Crystal & Space group & System & Theory & Median mean free path of heat carriers [nm] & Median group velocity v$_{g}$ of the heat carriers [km/s] & Median phonon scattering time for heat-carrying modes [ps] \\
\hline
S$_{3}$SiSn & P2$_{1}$/c & T = 300 K & r²SCAN+rVV10 & 27 & 2.0 & 13 \\